At the r²SCAN level, Cs2TlSc3F12 in R-3m shows a field gradient Vzz (Cs) of -3.76 ×10²¹ V/m², a field gradient's asymmetry (Cs) of 0.00, a quadrupole coupling size (Cs) of 0.312 MHz, a highest NQR line (Cs) of 0.067 MHz, a field gradient Vzz (Tl) of 7.45 ×10²¹ V/m² and a field gradient's asymmetry (Tl) of 0.00.